First-principles data

r2SCAN shifted to the HSE06 gap+SOC run on Rb3La2AcTe6 (rubidium lanthanum actinium telluride) in C2/m, monoclinic finished: refractive index n (λ → ∞) = 2.38, ε_inf = 5.65, real refractive index (589 nm) = 2.65, zero-frequency electronic birefringence Δn(0) = 0.139, birefringence at a wavelength of 589 nm = 0.239, direct absorption onset at α = 1 μm⁻¹ = 2.55 eV
r2SCAN run on RbPdPaS3 (rubidium palladium protactinium sulfide) in Cmcm, orthorhombic finished: r2SCAN Eg w/o SOC = 0.76 eV
r2SCAN+U run on MnHfTaO6 in P42nm finished: average volume of manganese atoms by Bader partitioning = 7.8 Å3, average volume of hafnium atoms by Bader partitioning = 10.0 Å3, average volume of tantalum atoms by Bader partitioning = 9.1 Å3, average volume of oxygen atoms by Bader partitioning = 13.0 Å3
HISS run on Hf3ZrBi2P2 in P3m1, Ta substituting for Zr, 1 in 4 finished: N(E) within ~0.4 eV of EF = 0.203 states/eV per atom
HSE06 run on Cu2PuCl8 in P-1 finished: calculated bandgap energy = 2.17 eV
r2SCAN run on ordered Hf0.5Ti0.5O2 in P2_12_12, orthorhombic (remark: signs depend on the cell's orientation) finished: clamped-ion electro-optic coefficient r41 = 0.40 pm/V, clamped-ion electro-optic coefficient r52 = 0.40 pm/V, clamped-ion electro-optic coefficient r63 = 0.36 pm/V
r2SCAN run on MgCu4In in F-43m, (110) surface, ending in half a plane of Cu over MgCu2In finished: directionally averaged tensile surface stress = 0.8 N/m
r2SCAN run on Ca8Ga2Sn in C2/m finished: density of states at the Fermi energy including spin-orbit interaction = 0.40 per eV per atom
r2SCAN run on Co-Pt-Cu compound CoPt4Cu2 in Cmmm, orthorhombic finished: density of states at the Fermi energy including spin-orbit interaction = 0.72 per eV per atom, cohesive energy with SOC = 4.78 eV atom⁻¹
r2SCAN+rVV10 run on PON3H6 in P2_1/c, monoclinic finished: energy above the convex hull = 3 meV/atom, atomization energy per atom = 3.85 eV atom⁻¹, crystallographic density Dx = 1.69 g/cm³
HSE06 run on In2SiF8 in C2/m finished: calculated min. direct gap = 3.37 eV, calculated fundamental gap including spin–orbit effects = 3.23 eV
r2SCAN+U run on Cs3PuNb2O8 (cesium plutonium niobium oxide) in P-3m1, trigonal finished: total magnetic moment per atom = 0.00 μB/atom